Calculated properties

Within BEEF-vdW, Hf4C3N (space group Pm-3m) is found to have a unit-cell volume (Z = 1) of 98.67 Å³ and a volume per atom of 12.33 Å³.